Within DFT (r2SCAN), TaW4Ir5 in P4/mmm is found to have a reflectance (450 nm) of 58 %, a reflectance (550 nm) of 57 %, a reflectance (633 nm) of 55 % and a reflectance (650 nm) of 54 %.
CdNi4Li in F-43m was studied in DFT (r2SCAN), where its reflectance (450 nm) equals 55 %, its reflectance (550 nm) equals 61 %, its reflectance (633 nm) equals 65 % and its reflectance (650 nm) equals 65 %.
Within DFT (r2SCAN), Sn2Ag2Sr in P4/nmm is found to have a reflectance (450 nm) of 42 %, a reflectance (550 nm) of 38 %, a reflectance (633 nm) of 59 % and a reflectance (650 nm) of 63 %.
Within DFT (r2SCAN), Zn8Rh4Y in I4/mmm is found to have a reflectance (450 nm) of 48 %, a reflectance (550 nm) of 47 %, a reflectance (633 nm) of 51 % and a reflectance (650 nm) of 53 %.
Within DFT (r2SCAN), Al3Ag5Mg2 in C2/m is found to have a reflectance (450 nm) of 71 %, a reflectance (550 nm) of 69 %, a reflectance (633 nm) of 68 % and a reflectance (650 nm) of 68 %.
Within r²SCAN+rVV10, IrAc2Te in R-3m is found to have a reflectance (450 nm) of 40 %, a reflectance (550 nm) of 31 %, a reflectance (633 nm) of 40 % and a reflectance (650 nm) of 40 %.
Within DFT (r2SCAN), AlRhLi2 in F-43m is found to have a reflectance (450 nm) of 61 %, a reflectance (550 nm) of 66 %, a reflectance (633 nm) of 68 % and a reflectance (650 nm) of 67 %.
Within DFT (r2SCAN), Ag is found to have a reflectance (450 nm) of 95 %, a reflectance (550 nm) of 97 %, a reflectance (633 nm) of 97 % and a reflectance (650 nm) of 97 %.
Mn4WNb3 in Pmmm was studied in DFT (r2SCAN), where its reflectance (450 nm) equals 60 %, its reflectance (550 nm) equals 64 %, its reflectance (633 nm) equals 64 % and its reflectance (650 nm) equals 63 %.
Within DFT (r2SCAN), ZnZrHf in Fmmm is found to have a reflectance (450 nm) of 56 %, a reflectance (550 nm) of 57 %, a reflectance (633 nm) of 61 % and a reflectance (650 nm) of 61 %.
Pd4CaSr2As3 in P-4m2 was studied in DFT (r2SCAN), where its reflectance (450 nm) equals 39 %, its reflectance (550 nm) equals 37 %, its reflectance (633 nm) equals 44 % and its reflectance (650 nm) equals 44 %.
YHfSn in P4/nmm was studied in DFT (r2SCAN), where its reflectance (450 nm) equals 48 %, its reflectance (550 nm) equals 48 %, its reflectance (633 nm) equals 50 % and its reflectance (650 nm) equals 49 %.
Within DFT (r2SCAN), GaRhRuZr in F-43m is found to have a reflectance (450 nm) of 41 %, a reflectance (550 nm) of 46 %, a reflectance (633 nm) of 53 % and a reflectance (650 nm) of 53 %.
Within DFT (r2SCAN), ZnAgCaBa in F-43m is found to have a reflectance (450 nm) of 49 %, a reflectance (550 nm) of 43 %, a reflectance (633 nm) of 47 % and a reflectance (650 nm) of 48 %.
Within r²SCAN+rVV10, PdTe2 in Pnnm is found to have a reflectance (450 nm) of 42 %, a reflectance (550 nm) of 53 %, a reflectance (633 nm) of 59 % and a reflectance (650 nm) of 58 %.
PaNiCaS4 in P2_1/m was studied in DFT (r2SCAN), where its reflectance (450 nm) equals 26 %, its reflectance (550 nm) equals 32 %, its reflectance (633 nm) equals 38 % and its reflectance (650 nm) equals 37 %.
Pd14AgSn in P4/mmm was studied in DFT (r2SCAN), where its reflectance (450 nm) equals 61 %, its reflectance (550 nm) equals 65 %, its reflectance (633 nm) equals 69 % and its reflectance (650 nm) equals 70 %.
Within DFT (r2SCAN), BiAu5Pd4 in C2/m is found to have a reflectance (450 nm) of 55 %, a reflectance (550 nm) of 61 %, a reflectance (633 nm) of 65 % and a reflectance (650 nm) of 65 %.
CaScAu2 in P4/mmm was studied in DFT (r2SCAN), where its reflectance (450 nm) equals 40 %, its reflectance (550 nm) equals 42 %, its reflectance (633 nm) equals 48 % and its reflectance (650 nm) equals 50 %.
Within DFT (r2SCAN), Yb2Ni3B6 in Cmmm is found to have a reflectance (450 nm) of 52 %, a reflectance (550 nm) of 55 %, a reflectance (633 nm) of 60 % and a reflectance (650 nm) of 60 %.
Within DFT (r2SCAN), Zr6MoRh5 in Cmmm is found to have a reflectance (450 nm) of 46 %, a reflectance (550 nm) of 52 %, a reflectance (633 nm) of 55 % and a reflectance (650 nm) of 55 %.
Within DFT (r2SCAN), In3PtSr in I4mm is found to have a reflectance (450 nm) of 47 %, a reflectance (550 nm) of 58 %, a reflectance (633 nm) of 69 % and a reflectance (650 nm) of 69 %.
Within DFT (r2SCAN), Pd21Y2Si6 in Fm-3m is found to have a reflectance (450 nm) of 48 %, a reflectance (550 nm) of 54 %, a reflectance (633 nm) of 59 % and a reflectance (650 nm) of 60 %.
Zr6AuBi in Pm-3 was studied in DFT (r2SCAN), where its reflectance (450 nm) equals 57 %, its reflectance (550 nm) equals 60 %, its reflectance (633 nm) equals 71 % and its reflectance (650 nm) equals 72 %.
Within DFT (r2SCAN), RhTi2Ge2 in P4/mbm is found to have a reflectance (450 nm) of 48 %, a reflectance (550 nm) of 48 %, a reflectance (633 nm) of 50 % and a reflectance (650 nm) of 50 %.
Eu2Li6P5 in I4/mmm was studied in DFT (r2SCAN), where its reflectance (450 nm) equals 33 %, its reflectance (550 nm) equals 27 %, its reflectance (633 nm) equals 25 % and its reflectance (650 nm) equals 25 %.
Within DFT (r2SCAN), Al3NiSc in Pnma is found to have a reflectance (450 nm) of 53 %, a reflectance (550 nm) of 49 %, a reflectance (633 nm) of 51 % and a reflectance (650 nm) of 52 %.
ZrAgTlTeSeS in P2_1/m was studied in r²SCAN+rVV10, where its reflectance (450 nm) equals 38 %, its reflectance (550 nm) equals 42 %, its reflectance (633 nm) equals 39 % and its reflectance (650 nm) equals 38 %.
Within DFT (r2SCAN), Sc2ZnGa3 in P3m1 is found to have a reflectance (450 nm) of 51 %, a reflectance (550 nm) of 53 %, a reflectance (633 nm) of 57 % and a reflectance (650 nm) of 57 %.
Within DFT (r2SCAN), SnAl2Mg5 in I4/mcm is found to have a reflectance (450 nm) of 77 %, a reflectance (550 nm) of 75 %, a reflectance (633 nm) of 75 % and a reflectance (650 nm) of 76 %.
Within DFT (r2SCAN), anti-ThCr2Si2-type BiCe2O2 in I4/mmm is found to have a reflectance (450 nm) of 26 %, a reflectance (550 nm) of 31 %, a reflectance (633 nm) of 28 % and a reflectance (650 nm) of 28 %.
Within DFT (r2SCAN), Y2AsSe in P4/mmm is found to have a reflectance (450 nm) of 26 %, a reflectance (550 nm) of 21 %, a reflectance (633 nm) of 15 % and a reflectance (650 nm) of 13 %.